Calculated properties

1. In2NAs (R3m): r²SCAN average volume per atom 21.5 Å^3/atom
2. NaPdAg (F-43m): r²SCAN average volume per atom 21.4 Å^3/atom